Calculated properties

La2Co2Al (space group Immm) | MS-B86bl | cell volume 203.0 Å³ | number of formula units Z 2
In3 Li1 P2 Se2 (space group P-4m2) | r²SCAN | cell volume 207.8 Å³ | number of formula units Z 1 | volume per atom 25.98 Å³